- glassy (Al2O3)0.246(BaO)0.435(La2O3)0.203(SiO2)0.116: r2SCAN+rVV10 (remark: a learned potential made the glass) density 4.87 g/cm³
- amorphous Zr79Nb21: DFT (r2SCAN) (remark: a learned potential made the glass; some cells are partly ordered) density 6.83 g/cm³
- melt-quenched amorphous W68Mo32 (at.%): DFT (r2SCAN) (remark: a learned potential made the glass) density 15.788 g/cm³, mean coordination 12.912, mean bond length 2.889 Å, formation energy 0.403 eV/atom
- glassy (Ta2O5)0.408(SiO2)0.352(HfO2)0.239: r2SCAN+rVV10 (remark: a learned potential made the glass) density 6.21 g/cm³
- Ga3Al [Cmmm]: DFT (r2SCAN) (remark: elastically unstable) density 5.72 g/cm³
- glassy Ge14Si14As8Te64 (at.%): r2SCAN+rVV10 (remark: a learned potential made the glass) density 4.952 g/cm³, Young's modulus 19.697 GPa, mean coordination 2.673, mean bond length 2.604 Å, formation energy 0.049 eV/atom
- amorphous Ti50Si33Ta17: DFT (r2SCAN) (remark: a learned potential made the glass) density 6.632 g/cm³, mean coordination 12.0, mean bond length 2.842 Å, formation energy -0.420 eV/atom
- SrMgNBr [R-3m]: DFT (r2SCAN) density 4.370 g/cm³, mean distance to the nearest neighbour 2.552 Å, lattice constant a 3.639 Å, lattice constant c 40.93 Å, mean distance from the Mg site to its 3 nearest neighbours 2.310 Å
- orthorhombic palladium disulfide: DFT (r2SCAN) density 4.71 g/cm³, energy above competing phases -33 meV/atom, cohesive energy 3.68 eV/atom; vs observed: density = 4.71 g/cm³ (orthorhombic)
- glassy Ge34As32Te34 (at.%): r2SCAN+rVV10 (remark: a learned potential made the glass) density 5.20 g/cm³
- Sr3MnO4 [Pca21]: DFT (r2SCAN) density 4.92 g/cm³, energy above competing phases 52 meV/atom, cohesive energy 5.19 eV/atom
- glassy HfO2–ZrO2 (59 mol% HfO2, 41 mol% ZrO2): r2SCAN+rVV10 (remark: a learned potential made the glass) density 7.826 g/cm³, Young's modulus 148.743 GPa, mean coordination of the cations 6.493, mean bond length 2.118 Å, formation energy -3.700 eV/atom
- BaHfS3 [P63/mmc]: DFT (r2SCAN) density 5.41 g/cm³, energy above competing phases 33 meV/atom, cohesive energy 5.56 eV/atom
- Ba2BiAs2 [Cmmm]: r2SCAN+rVV10 (remark: elastically unstable) density 6.60 g/cm³
- Heusler Rh2MnAl: DFT (r2SCAN) density 8.79 g/cm³, energy above competing phases -13 meV/atom, cohesive energy 5.27 eV/atom, states at Fermi level 0.47 per eV per atom
- glassy Ga10Ge16Te74 (at.%): a learned potential density 5.351 g/cm³, number density 28.512 atoms/nm³, mean coordination 2.704
- glassy (Ta2O5)0.429(HfO2)0.571: r2SCAN+rVV10 (remark: a learned potential made the glass) density 8.360 g/cm³, Young's modulus 119.928 GPa, mean coordination of the cations 6.022, mean bond length 2.028 Å, formation energy -3.284 eV/atom
- glassy Si11Te57S32 (at.%): r2SCAN+rVV10 (remark: a learned potential made the glass; the alloy has partly unmixed) density 4.42 g/cm³
- CuV8O20 [Pmm2]: DFT (r2SCAN) density 3.52 g/cm³, energy above competing phases 25 meV/atom, cohesive energy 5.76 eV/atom, states at Fermi level 0.17 per eV per atom
- Y2InSe [Cmcm]: DFT (r2SCAN) density 5.92 g/cm³, energy above competing phases -6 meV/atom, cohesive energy 4.63 eV/atom, states at Fermi level 0.45 per eV per atom